Computed values

Formula, Symmetry, System, Method, Result, measured
Sn2ZnCrO6, "R3, No. 146", -, AM05, density of states within about 0.2 eV of the Fermi level 0.251 states/eV per atom; spin polarisation near the Fermi level 21.30 %; largest spin moment on one atom 2.990 μB, -
AlGeO3, "P-31m, No. 162", vacant O site, r²SCAN with HSE06 band edges, zero phonon line (electron capture at charge +1) 3.31 eV; relaxation energy (electron capture at charge +1) 1.29 eV; mean phonon energy (electron capture at charge +1) 58 meV; lower bound on the Huang Rhys factor (electron capture at charge +1) 22.0; classical barrier to nonradiative capture (electron capture at charge +1) 0.80 eV; emission peak if radiative (electron capture at charge +1) 2.02 eV, -
HoAuAl, Pnma, -, DFT-r2SCAN, resistivity at 300 K (a) 67 μΩ cm; resistivity at 300 K (b) 26 μΩ cm; resistivity at 300 K (c) 52 μΩ cm, -
PbHg, "P6_3/mmc, No. 194", -, DFT-r2SCAN, energy of formation 0.04 eV/atom, -
CoNi2KO6, "P1, No. 1", -, r²SCAN+U, bulk modulus 71 GPa, -
SbSiTe3, "R-3, No. 148", -, r²SCAN+rVV10, shear modulus 14.1 GPa; Young's modulus 35.5 GPa; Poisson ratio 0.26; density 5.46 g/cm³; hydrostatic bulk modulus 21.8 GPa; universal anisotropy index 2.0, -
RhTa5, "Cmmm, No. 65", -, DFT-r2SCAN, states at Fermi level with spin-orbit coupling 0.65 per eV per atom; cohesive energy with spin-orbit coupling 7.36 eV/atom, -
SrInB2O6, "R-3, No. 148", -, DFT-r2SCAN, volume 12.5 Å³/atom, -
BiMg2O6P, "Pnma, No. 62", "N-on-O substitution, Wyckoff 4c, x = 0.26, y = 0.25, z = 0.31", r²SCAN with HSE06 band edges, zero phonon line (electron capture at charge 0) 2.77 eV; relaxation energy (electron capture at charge 0) 1.39 eV; mean phonon energy (electron capture at charge 0) 70 meV; lower bound on the Huang Rhys factor (electron capture at charge 0) 19.9; classical barrier to nonradiative capture (electron capture at charge 0) 0.35 eV; emission peak if radiative (electron capture at charge 0) 1.39 eV, -
VMnCa2O6, "P2_1/m, No. 11", -, r²SCAN+U shifted to the HSE06 gap, refractive index at 589 nm (along b) 2.74; refractive index at 589 nm (at 27° from c) 2.82; refractive index at 589 nm (at 24° from a) 2.93, -
SnIn3Pt2Sr2, "Cm, No. 8", -, DFT-r2SCAN, volume 24.6 Å³/atom, -
IrGd6O12, "R-3, No. 148", -, DFT-r2SCAN, bulk modulus 148 GPa, -
Zn(0001) on Si-ended La2SiO5(010) (X1 oxyorthosilicate structure), -, -, r²SCAN+rVV10 with HSE06 band edges, electron barrier 2.07 eV, -
AgSb2F12, P-1, "Sb 3d core level, reference: antimony, in space group 166", DFT-r2SCAN, binding energy from the valence band top 528.68 eV; binding energy shift 0.48 eV; initial state part of the shift -2.17 eV; screening part of the shift 2.65 eV, -
La10Ga3As3, P-62m, -, DFT-r2SCAN, magnetisation 0.018 T; spin polarisation at Fermi level -11 %, -
ZrTi2W, P4/mmm, -, DFT-r2SCAN, mean Bader basin volume (Zr) 21.9 Å³; mean Bader basin volume (Ti) 12.7 Å³; mean Bader basin volume (W) 24.9 Å³, -
SnInCo2O6, "R3, No. 146", -, r²SCAN+U, net moment 0.30 μB/atom, -
10H-ZnS, -, "Cu-on-Zn substitution, on the 2b lattice site, (x, y, z) = (1/3, 2/3, 0.4)", r²SCAN with HSE06 band edges, transition level above valence band (0/-1) 1.20 eV; transition level below conduction band (0/-1) 2.19 eV, "ZnS (phase not stated): defect level above the valence band = 1250 meV, or 1.25 eV (for Cu, acceptor)"
SnScCo2O6, "R3, No. 146", -, r²SCAN+U, electron mass (in the ab plane) 3.8 m_e; electron mass (along c) 1.9 m_e, -
TiNaRbO3, "C2/c, No. 15", -, DFT-r2SCAN, electron Frohlich coupling 5.16; electron polaron binding 304 meV; hole Frohlich coupling 6.66; mean longitudinal polar phonon 56 meV, -
SnBeKCl5, "C2/c, No. 15", -, r²SCAN+rVV10, "electrons per atom (filled shells, K 3p) 6.0; band centre from the valence band top (filled shells, K 3p) -12.83 eV; electrons per atom (filled shells, Sn 5s) 1.9; band centre from the valence band top (filled shells, Sn 5s) -4.74 eV; electrons per atom (filled shells, Sn 5p) 1.3; electrons per atom (filled shells, Cl 3p) 5.5", -
Sc2BaS3, "P-3m1, No. 164", -, DFT-r2SCAN, wavelength (dip in reflectance) 500 nm; reflectance (dip in reflectance) 5 %, -
BaRh4O8, R-3m, -, DFT-r2SCAN, magnetisation 0.002 T; spin polarisation at Fermi level -4 %, -
C2/m NbTe2 (20-1)/Pnma MoO3 (100), -, -, r²SCAN+rVV10, shortest distance across 3.08 Å; interface dipole -1.54 eV, -